[r²SCAN] Sn4InSr (Immm, #71): formation energy from the elements = -0.3 eV/atom
[r²SCAN] PtSn4-type Sn4Ir: mean atoms-in-molecules (AIM) charge on Ir = -1.33 e, mean atoms-in-molecules (AIM) charge on Sn = 0.33 e
[r²SCAN] Ti2P2O12S (Cc, #9): mass density = 2.77 g/cm^3
[HSE06] ordered SrZn0.5Cd1.5AlSi (C2, #5): electronic DOS in a window of about ±0.4 eV centered on the Fermi energy = 0.207 states/eV per atom
[r²SCAN+rVV10] La2RhAs2 (P63/mmc): formation energy from the elements = -1.5 eV/atom
[r²SCAN] SnGaSr2 (P21/m, #11): maximum ρλ over the transport axes = 116 ×10⁻¹⁶ Ω m²
[HSE06] Na2Se2 (P63/mmc): theoretical Eg = 1.5 eV
[r²SCAN] Rh2SrGeP (I4mm, #107): CIE 1976 lightness = 74, CIELAB a* (+ red, − green) = 1, b* = 7, chroma in the CIE L*a*b* colour space = 7
[r²SCAN] YVO8Se2 (Aem2, #39): valence-band separation Ev1 − Ev2 = 0.48 eV
[r²SCAN+rVV10] K3BiTe3 (P213): formation energy from the elements = -0.9 eV/atom
[r²SCAN] AgHf2ScN (P4/mmm, #123): theoretical Eg = 0.0 eV
[r²SCAN shifted to the HSE06 gap] CeK2TeO6 (Fm-3m, #225): optical absorption edge at 10 μm⁻¹ (direct transitions only) = 3.75 eV, direct optical absorption coefficient α at λ = 589 nm = 0.00 per μm, limiting efficiency of a 0.5-micrometre-thick solar cell based on the direct absorption spectrum = 0.5 %